According to DFT-r2SCAN, MgRuRhSn in F-43m has a second-order elastic constant C<sub>11</sub> of 286 GPa, a second-order elastic constant C<sub>12</sub> of 115 GPa and a second-order elastic constant C<sub>44</sub> of 108 GPa. At the DFT-r2SCAN level, Ni5InAs in P4/mmm shows a closest Ni–As contact distance of 2.32 angstrom, a closest Ni–In contact distance of 2.63 angstrom and a nearest-neighbour spacing d(Ni–Ni) of 2.63 angstrom. According to r²SCAN+U, K2LaCeO4 in P2/m has a magnetization M of 0.00 μB per atom. At the DFT-HSE06 level, TaNb<sub>2</sub>MoCo<sub>2</sub> in Fmm2 shows an electronic density of states near the Fermi level (within about 0.2 eV) of 0.630 states/eV per atom. At the r²SCAN+D3(BJ) level, Ba<sub>5</sub>V<sub>4</sub>O<sub>15</sub> in P-3m1 shows an average volume per atom of 13.0 Å³/atom. According to DFT-HSE06, PbScInCl<sub>6</sub> in P312 has a calculated lowest direct bandgap of 3.89 eV, a calculated band gap in the presence of spin-orbit coupling of 3.50 eV and a calculated E<sub>g</sub>^dir (with SOC) of 3.63 eV. At the DFT-r2SCAN level, Li<sub>8</sub>Cu<sub>3</sub>AlSi<sub>4</sub> in P-43m shows a density of 3.14 g/cc, a decomposition energy ΔE<sub>d</sub> (compound minus competing phases) of -15 meV per atom, a cohesive energy E<sub>c</sub> of 3.20 eV atom⁻¹ and a DOS at the Fermi level of 0.20 per eV per atom. At the DFT-r2SCAN level, MgNiIn in F-43m shows an average volume per atom of 18.9 Å³/atom. At the r²SCAN + spin-orbit coupling level, conduction electrons in Janus SnSeS (remark: The undoped crystal's own electrons and holes change the coefficient by 10 μV/K or more up to 10¹⁸ per cm³ at 900 K, and the second set's often at heavier doping and lower temperature too. Those values hang on the gap, and on giving electrons and holes the same relaxation time. r2SCAN usually makes a gap too narrow. HSE06 gives these bands a gap of 1.48 eV) shows a Seebeck coefficient α for a doping density of 1e+18/cm³ at 900 K of -639 μV K⁻¹, a Seebeck coefficient α for a doping density of 1e+19/cm³ at 900 K of -487 μV K⁻¹, a Seebeck coefficient α for a doping density of 1e+20/cm³ at 900 K of -291 μV K⁻¹ and a Seebeck coefficient α for a doping density of 1e+21/cm³ at 900 K of -114 μV K⁻¹. According to DFT-r2SCAN, Zr<sub>2</sub>PtGe in P2<sub>1</sub>/m has an electric field gradient (EFG) V<sub>zz</sub> at germanium nuclei of -2.57 ×10²¹ V/m², an asymmetry parameter of the electric field gradient at Ge of 0.30, a magnitude of C<sub>Q</sub>(Ge) of 12.2 MHz and a highest Ge NQR frequency of 2.02 MHz. At the r²SCAN shifted to the HSE06 gap level, K<sub>4</sub>Np<sub>3</sub>MoO<sub>12</sub> in Im-3m shows a long-wavelength index of refraction of 2.25, a high-frequency dielectric constant ε<sub>∞</sub> of 5.05, a n(589 nm) of 2.47, an energy at which direct absorption first reaches 1 per micrometre of 2.44 eV, a calculated absorption onset energy minus bandgap of 0.08 eV and an energy at which direct absorption first reaches 10 per micrometre of 2.61 eV. At the DFT-r2SCAN level, Y<sub>3</sub>Pd<sub>2</sub>Au<sub>3</sub> in P-62m shows an average volume per atom of 21.2 Å³/atom. According to DFT-r2SCAN, the crystalline TaTiN<sub>2</sub>/a-Al<sub>2</sub>O<sub>3</sub> interface, with 4.5 interfacial O atoms per nm² (remark: a learned potential made the glass; this method failed its lab check) has an effective gate work function φ<sub>m</sub>,eff of 4.914 eV. According to r²SCAN+U, CsFePaO<sub>5</sub> in C2/c has an electron DOS effective mass of 0.94 m₀, an effective density of states in the conduction band at 300 K of 2.3e+19 cm⁻³, a gap to the next-higher conduction band in the same spin channel of 0.47 eV, a m<sub>h</sub>* of 2.7 m₀, a hole DOS effective mass of 3.3 m₀ and a valence band effective density of states N<sub>v</sub> at 300 K of 1.5e+20 cm⁻³. According to r²SCAN+rVV10 with HSE06 band edges, Br<sub>S</sub> in P<sub>2</sub>S<sub>7</sub> in P2<sub>1</sub>/c (atomic position 4e: 0.45, 0.1, 0.62) has a zero-phonon line for hole capture in charge state 0 of 1.56 eV, an E<sub>rel</sub> (h⁺ capture at q = 0) of 1.04 eV, a mean phonon energy E<sub>ph</sub> for capture of a hole by the 0 charge state of 19 meV, a S (Huang–Rhys, lower bound) for h⁺ capture at q = 0 of 54.6 and a classical NMP hole-capture barrier (initial charge state 0) of 0.07 eV. At the r²SCAN with HSE06 band edges level, C on P's site in Ca3InP3 in Pnma (site 4c at 0.05 0.25 0.37) (remark: further charges may be stable) shows a (0/-1) thermodynamic transition level above the valence band edge of 0.08 eV and a (0/-1) thermodynamic transition level below the conduction band edge of 1.59 eV.